First-principles data

beta-MoB by GGA-PBEsol => calculated bandgap 0.00 eV; vs observed: band gap = 0 eV (β, metallic, no gap)
W3MnCs2O12 in R-3m by HSE => calculated bandgap 2.81 eV
CoB in P63/mmc by DFT-LDA => calculated bandgap 0.00 eV; vs observed: CoB (Pnma): band gap = 0 eV (a metal, no gap)
LaRuGe in P4/nmm by optB88-vdW => calculated bandgap 0.00 eV
Bi2PdLa in P4/nmm by r²SCAN+SOC => calculated bandgap 0.00 eV
Cu2Mg2Ba3P4 in P-3m1 by TASK => calculated bandgap 0.70 eV
WS2F2 in Cmcm by HSE => calculated bandgap 2.02 eV
Mg2CoO4 in Fd-3m by HSE => calculated bandgap 2.58 eV
Be2YLiH8 in P-3m1 by HSE => calculated bandgap 4.31 eV
RhYC in P42/mmc by HSE => calculated bandgap 0.00 eV
C6H16CdN2O11 in C2/c by HSE => calculated bandgap 5.30 eV
OsO4 in I-42m, at 2 GPa by MVS => calculated bandgap 3.57 eV
Cs2GeF2Cl4 in I4/mmm, (001) plane strained biaxially by +1% by DD-PBE0 => calculated bandgap 6.85 eV
Al3PtRu2 in P4/mmm, (101) facet, slab thickness = 8.6 Å by r²SCAN+SOC => calculated bandgap 0.00 eV
VSrF4 in C2/c by HSE => calculated bandgap 3.70 eV
CdDyRbBr6 in P-31c by r²SCAN+rVV10 (remark: 4f levels left out) => calculated bandgap 3.99 eV